Simulation summary

r2SCAN+rVV10 shifted to the HSE06 gap run on GdInSe2 (space group No. 166) finished: RI (long-wavelength limit) = 2.94, high-frequency dielectric constant = 8.65, n at 589 nm = 3.48, birefringence Δn at long wavelengths = 0.147, Δn at 589 nm = 0.373, optical absorption edge at 1 μm⁻¹ (direct transitions only) = 2.06 eV
DFT-PBEsol run on SrZnB2O5 (space group C2), neutral B vacancy, 27-atom cell, from the pure elements finished: E_form = 8.27 eV
r2SCAN+U run on Ba2CeSbO6 (space group No. 12), at 300 K finished: 50% thermal conductivity accumulation frequency = 83 cm-1, 90% thermal conductivity accumulation frequency = 253 cm-1
DFT-r2SCAN run on ordered Ta1.5Nb1.5Ir (space group No. 155) (remark: metallic, and in good metals electrons carry most of the heat) finished: carrier thermal conductivity at 300 K according to the Wiedemann–Franz law = 33 W/mK, B/G = 2.00, longitudinal acoustic velocity = 5.29 km s⁻¹, transverse acoustic velocity = 2.90 km s⁻¹, average speed of sound = 3.23 km s⁻¹, T_Debye = 374 K, minimum lattice thermal conductivity κ_min = 0.93 W/mK
r2SCAN with HSE06 band edges run on chalcopyrite-type ZnGeP2, point defect P_{Ge} finished: number of unpaired electrons per defect of charge +1 = 0.00, number of unpaired electrons per defect of charge 0 = 1, number of unpaired electrons per defect of charge -1 = 0.00
DFT-r2SCAN run on Mg5CuAg4 (space group No. 123) finished: volume-normalized absorption cross section of a small nanosphere in water (400–700 nm) = 11 μm²/μm³, volume-normalized absorption cross section of a small nanosphere in water (700–1350 nm) = 3.1 μm²/μm³
DFT-r2SCAN run on Zr5Zn4In (space group No. 123) finished: occupation n_4d per Zr atom = 3.4, occupied Zr 4d band center relative to the Fermi level = -1.85 eV, occupation n_3d per Zn atom = 9.9, occupied Zn 3d band center relative to the Fermi level = -7.45 eV, occupation n_5s per In atom = 1.1, occupied In 5s band center relative to the Fermi level = -6.36 eV
r2SCAN+rVV10 run on Sr2Pd4InBi3 (space group No. 115) finished: CIELAB lightness L* = 77, a* coordinate in CIELAB color space = 5, b* value = 26, metric chroma C*ab = 26
DFT-PBEsol run on ZnHfS3 (space group No. 148), at 6 GPa finished: volume = 18.2 Å^3/atom
DFT-r2SCAN run on VRhIr4 (space group No. 65) finished: shear modulus of elasticity = 211 GPa, Young's modulus E = 525 GPa, negative ratio of transverse to axial strain = 0.24, density = 18.4 g/cm³, bulk modulus = 340 GPa, A^U = 0.29
HSE06+D3 run on AgZnInSe3 (space group No. 8) finished: computed band gap = 1.02 eV
DFT-HSE06 run on RbBaCl3 (space group No. 161) finished: computed band gap = 6.51 eV